Computed values

[vdW-DF3-opt2] chalcopyrite AgInSe2 [I-42d]: volume of the unit cell (16 atoms) = 449.4 Å³, volume per atom = 28.09 Å³
[DFT (PBE)] Ta4MnZn3Al4 [Amm2]: conventional cell volume = 363.8 Å³, number of formula units Z = 2, volume per atom = 15.16 Å³
[optPBE-vdW] ordered Hf0.5Ti0.5Se2 [#12]: volume of the unit cell (12 atoms) = 296.3 Å³, volume per atom = 24.69 Å³
[DFT-LDA] intermetallic TiPt3 [#139]: volume of the unit cell (Z = 2) = 116.3 Å³
[DFT (PBEsol)] ordered Sn0.25Ge0.75Se [#8]: cell volume (16 atoms) = 367.0 Å³, volume per atom = 22.94 Å³
[DFT-LDA] B2NSb [#187]: volume of the unit cell (Z = 1) = 69.27 Å³
[DFT (r2SCAN)] Ba6ZrO8 [Fm-3m]: volume of the conventional unit cell (60 atoms) = 1250 Å³
[PET-OMat-S (machine-learned potential)] lead germanide (PbGe9) [#44]: unit cell volume (Z = 2) = 513.7 Å³